DFT results

CoNb₂(P₂O₇)₃ (P2₁/c)
functional: r2SCAN+U
magnitude of e²qQ/h at the Nb site: 17.6 MHz
highest ν_NQR(Nb): 2.77 MHz

Cs₄Rb₂BiSb (P6̄m2)
functional: r2SCAN+rVV10
magnitude of e²qQ/h at the Sb site: 6.85 MHz
highest ν_NQR(Sb): 2.06 MHz